When tetragonal V₂ThSi₂C (space group P4/mmm) is calculated with DFT (r2SCAN), the sizes of spin moments (with spin-orbit coupling, V) is 0.48 μB. We ran DFT (r2SCAN) on the Co₃Os/a-ZrO₂ interface (remark: a learned potential made the glass) and found that its work function of the parted electrode is 4.393 eV and its unrelaxed work of separation is 2.128 J/m². When monoclinic Mn₂ZnCuBa₂F₁₄ (space group C2/c) is calculated with r2SCAN+U, the volume is 13 Å³/atom. When hole transport in hexagonal NbNaS₂ (space group P6₃/mmc) is calculated with HSE06 with spin–orbit coupling, the highest power factor over relaxation time (600 K) is 21 ×10¹⁰ W/(m K² s) and the highest power factor over relaxation time (900 K) is 39 ×10¹⁰ W/(m K² s).